Computed values

r²SCAN predicts that AgPt2IrBa8 in P2/m has a stiffness matrix element C46 of 1.0 GPa.